Simulation summary

Compound	Space group	Functional	Result
indium phosphide	P-6m2, hexagonal	r2SCAN meta-GGA	unit cell volume 43.20 Å³; number of atoms in the cell 2; volume per atom 21.60 Å³
Mn2Ga5	P4/mbm	r2SCAN meta-GGA	unit cell volume (14 atoms) 207.9 Å³
LiAsSe2	C2/m	PET-OMat-S (machine-learned potential)	unit cell volume (16 atoms) 363.4 Å³
Cr4Sn2CN	P-3m1	WC	unit cell volume (Z = 1) 101.6 Å³